DFT results

[EAM (force field)] Ag4Cu3Al in Pmm2, orthorhombic: unit cell volume (8 atoms) = 123.0 Å³